First-principles data

r2SCAN gives Sc2IrCo in P4/mmm (ordered, space group P4/mmm, 33% unlike pairs) (remark: doubtful: it includes the strain energy of another functional's geometry) an energy relative to the P4/mmm order with 67% unlike pairs of 9.715 meV/atom.